First-principles data

| Compound | Space group | Case | Method | Remark | Result |
|---|---|---|---|---|---|
| orthorhombic BaCu5In2 | Immm, No. 71 | - | r²SCAN | - | interband ε2 at 3 eV 7.7; interband ε2 at 5 eV 4.5 |
| tetragonal V5Mo2Rh | I4/mmm, No. 139 | - | r²SCAN | - | E_f -0.2 eV/atom |
| Ba5P2OS | Cmc21 | - | r²SCAN | signs depend on the cell's orientation | frequency-doubling coefficient d33 29.6 pm/V; frequency-doubling coefficient d31 -23.4 pm/V; frequency-doubling coefficient d32 3.02 pm/V |
| monoclinic ordered ZnSnAs1.5P0.5 | C2, No. 5 | tin-site aluminum, Δμ at the growth limit of lowest defect ΔHf | r2SCAN+rVV10 with HSE06 band edges | - | formation energy (EF = Eg/2) 0.22 eV |
| amorphous Nb-Bi-O (cation ratio Nb:Bi = 92:8) | - | - | r2SCAN with HSE06's shift | a learned potential made the glass | theoretical Tauc optical gap 4.158 eV |
| rhombohedral Zn2Cr3GaSe8 | R-3m, No. 166 | - | r²SCAN | not the ground state | highest spin magnetic moment among all atomic sites 3.026 Bohr magnetons |
| (100)-oriented orthorhombic V2MnFe6Al3 surface | Immm, No. 71 | - | r²SCAN | - | specific surface energy 2.5 J/m^2 |
| triclinic Mg3Zn3S2Se2Te2 | P1, No. 1 | - | r²SCAN | - | E_f -1.1 eV/atom |
| monoclinic Mg2Ag3In | C2/c, No. 15 | - | r²SCAN | - | mean atoms-in-molecules (AIM) charge on Mg 1.51 e; mean atoms-in-molecules (AIM) charge on Ag -1.02 e; mean atoms-in-molecules (AIM) charge on In 0.03 e |
| 1L-WSe2/1L-WSi2N4 | - | - | r2SCAN+rVV10 with HSE06 band edges | this method failed a lab check: barrier for holes | valence band step from WSe2 to WSi2N4 -0.482 eV |
| tetragonal BaInSiF | P4/nmm, No. 129 | - | PET-MAD-S 1.6 (machine-learned potential) | - | lowest q = 0 optical phonon frequency ν_opt (minus sign if imaginary) 54.05 cm^-1 |
| ordered Hf0.5Zr0.5O2 | Pc, No. 7 | complex of hafnium-site tungsten and oxygen-site fluorine, alloy in an ordered configuration | HSE06 | some electrons of F_O–W_Hf(-5) may be the host's own; F_O–W_Hf(-5) may not be converged; shallow levels aren't counted | lowest stable net charge -5 e |
| rock-salt vanadium carbide | - | - | r2SCAN+rVV10 | - | r2SCAN+rVV10 work of adhesion Wad with Mg(0001) 1.83 J/m^2; excess energy per unit area of the interface with magnesium (0001) at the r²SCAN+rVV10 level 0.59 J/m^2; r2SCAN+rVV10 wetting ratio with Mg(0001) 1.294 |
| orthorhombic Sr2PdZn3 | Pmm2, No. 25 | - | r²SCAN | - | interband ε2 at 3 eV 4.7; interband ε2 at 5 eV 2.9 |
| zinc-blende MgSe | F-43m | - | vdW-DF | - | atomic volume 28 Å^3/atom |
| monoclinic CoNiAl2 | Cm, No. 8 | lattice fixed to that of PtNiAl2 | PBEsol | - | net magnetic moment μ 0.1 μB per atom |
| monoclinic AsTeSe | C2/m, No. 12 | - | r2SCAN+rVV10 | - | selenium electric field gradient (Vzz) 29.4 ×10²¹ V/m²; η of the EFG at Se 0.05 |
| trigonal Hf2(CN2)N2 | P-3m1, No. 164 | interstitial nitrogen | r2SCAN with HSE06 band edges | further charges may be stable | (2+/3+) triple donor level above the valence band 0.70 eV; (2+/3+) triple donor level below the conduction band 2.85 eV; (+/2+) double donor level above the valence band 0.75 eV; (+/2+) double donor level below the conduction band 2.79 eV; (−/+) transition level above the valence band 1.04 eV; (−/+) transition level below the conduction band 2.50 eV |
| triclinic AgGaCl3Br | P1, No. 1 | -1% uniaxial deformation along [100] | HSE06+BSE | - | binding energy E_bind of the lowest momentum-direct exciton 1.221 eV; E_opt (first bright exciton) 3.502 eV; n at 589 nm including e–h interaction 1.865 |
| cubic Rb2ZnMnF6 | Fm-3m, No. 225 | - | r2SCAN+U | - | atomic volume 15 Å^3/atom |
| CoPtP | P4/nmm | - | r²SCAN | - | atomic volume 13 Å^3/atom |
| Ca2Cu3AuAs4 | P-4m2 | - | r²SCAN | - | interband ε2 at 0.5 eV 50; interband ε2 at 0.75 eV 31; interband ε2 at 1 eV 16; interband ε2 at 1.25 eV 10; interband ε2 at 1.5 eV 6.8; interband ε2 at 2 eV 12 |
| monoclinic C7H6ClN5 | P21/c, No. 14 | - | r2SCAN+rVV10 | - | energy separation ΔE to the next valence band 0.00 eV |
| monoclinic CaAsP | C2, No. 5 | - | r2SCAN shifted to the HSE06 gap | - | RI (long-wavelength limit) 3.39; ε∞ 11.5; index of refraction at 589 nm 3.89; Δn (long-wavelength limit) 0.588; optical anisotropy Δn (589 nm) 0.508; direct absorption edge (α = 1 μm⁻¹) 1.25 eV |
| F-43m ThNiSn(100) on P4mm BaTiO3(100) | - | - | r2SCAN+rVV10 | - | separation work 1.83 J/m^2; shortest distance across the interface 1.81 Å; interface dipole potential -0.340 eV |
| Zr2TlC | P63/mmc | - | r2SCAN with spin–orbit coupling | The undoped crystal's own electrons and holes change the coefficient by 10 μV/K or more up to 10²¹ per cm³ at 300 K, up to 10²¹ at 600 K and up to 10²¹ at 900 K, and the second set's often at heavier doping and lower temperature too. Those values hang on the overlap, and on giving electrons and holes the same relaxation time. r2SCAN can close a real gap. HSE06 gives these bands no gap | undoped Seebeck coefficient α at 300 K (scattering rate ∝ DOS) -16 uV/K; undoped Seebeck coefficient α at 600 K (scattering rate ∝ DOS) -15 uV/K; undoped Seebeck coefficient α at 900 K (scattering rate ∝ DOS) -13 uV/K |
| cubic LiY2Os | Fm-3m, No. 225 | - | r²SCAN | - | R(450 nm) 44 %; R(550 nm) 50 %; R(633 nm) 50 %; R(650 nm) 50 % |
| orthorhombic Zr5Co | Cmcm, No. 63 | - | r²SCAN | - | largest local moment 0.94 Bohr magnetons; saturation magnetic polarisation Js 0.00 T; Fermi-level spin polarization magnitude 0.00 %; energy of the lowest non-ferromagnetic order relative to the ferromagnetic state -21 meV per magnetic atom |
| rhombohedral La3MgRh8 | R3m, No. 160 | - | r²SCAN | - | 5d-projected local density of states at the Fermi level per eV per lanthanum atom 0.37; 4f-projected local density of states at the Fermi level per eV per lanthanum atom 0.039; 4d-projected local density of states at the Fermi level per eV per rhodium atom 0.70 |
| Fe3CuSb12 | R-3 | - | r²SCAN | - | average volume of iron atoms by Bader partitioning 13.5 Å3; average volume of copper atoms by Bader partitioning 15.1 Å3; average volume of antimony atoms by Bader partitioning 27.3 Å3 |
| orthorhombic ordered Ga0.5Al0.5P0.5As0.5 | Pmm2, No. 25 | (100)-plane biaxial strain: +0.75% | SevenNet-l3i5+D3(BJ) (machine-learned potential) | - | atomic volume 22 Å^3/atom |
| tetragonal BaAg2SiSe4 | I-42m, No. 121 | - | HSE06 | - | ε∞ 6.26; real part of the refractive index 2.50; birefringence 0.214; sub-gap reflectivity R 0.184; optical polarizability 31.3 Å³ per formula unit |